Sb2(SO4)3 (space group P21/c), O-site C, 4e (0.16, 0.56, 0.4), under optimal growth conditions for forming this defect
functional: r2SCAN with HSE06 band edges
remark: further charges may be stable
formation energy with Fermi level at valence band top (charge +1): 1.72 eV
formation energy with Fermi level at valence band top (charge 0): 4.23 eV
formation energy with Fermi level at valence band top (charge -1): 7.47 eV
formation energy with Fermi level at valence band top (charge -2): 10.07 eV

FeCoRuGe (space group F-43m)
functional: r²SCAN
volume: 12.5 Å³/atom

Ta2O5 (space group C2)
functional: r²SCAN
mean Bader charge (Ta): 2.94 e
mean Bader charge (O): -1.18 e

Ti2MoZn (space group P4/mmm)
functional: r²SCAN
states at the Fermi level per eV per atom of its element (Ti 3d): 1.07
states at the Fermi level per eV per atom of its element (Mo 4d): 0.65
states at the Fermi level per eV per atom of its element (Zn 3d): 0.022

CeRhPb (space group P-62m)
functional: r²SCAN
mean Bader basin volume (Ce): 20.9 Å³
mean Bader basin volume (Rh): 22.9 Å³
mean Bader basin volume (Pb): 25.3 Å³

AgScS2 (space group C2/m)
functional: r²SCAN
elastic constant (C11): 136 GPa
elastic constant (C12): 54.4 GPa
elastic constant (C13): 50.9 GPa
elastic constant (C22): 119 GPa
elastic constant (C23): 44.5 GPa
elastic constant (C33): 102 GPa

ZnGe(NH3)2S3 (space group R3)
functional: HSE
computed least direct gap: 3.41 eV
density: 1.48 g/cm³
energy above competing phases: 6 meV/atom

trigonal GeSb4Te7 (space group P-3m1)
functional: HSE06+D3
volume: 29.4 Å³/atom

LaMg2NbN4 (space group Pmn21), N-site C, Wyckoff position 2a (0, 0.14, 0.53)
functional: r2SCAN with HSE06 band edges
unpaired electrons (charge +3): 0.00
unpaired electrons (charge 0): 1
unpaired electrons (charge -1): 0.00

KCu2TcBr8 (space group P-1)
functional: r2SCAN+U+rVV10
energy above hull: 45 meV/atom
density: 4.40 g/cm³

Sr2IrSnN (space group P4/mmm)
functional: r²SCAN
field gradient Vzz (Sr): -4.25 ×10²¹ V/m²
field gradient's asymmetry (Sr): 0.00
quadrupole coupling size (Sr): 31.3 MHz
highest NQR line (Sr): 5.22 MHz
field gradient Vzz (Sn): 12.9 ×10²¹ V/m²
field gradient's asymmetry (Sn): 0.00

TiFeCo2 (space group P4/mmm)
functional: r²SCAN
interband ε2 (3 eV): 24
interband ε2 (5 eV): 6.8